HfGe2 [Cmcm] was studied in r2SCAN+rVV10, where its elastic shear modulus equals 78 GPa and its elastic modulus (E) equals 194 GPa.
Within r2SCAN, Ni₄Ir₃ [I4/mmm] is found to have an elastic shear modulus of 135 GPa, an elastic modulus (E) of 345 GPa, a ν of 0.28, a D_calc of 15.6 g/cm^3, a bulk modulus of 254 GPa and a universal anisotropy index A^U of 0.64.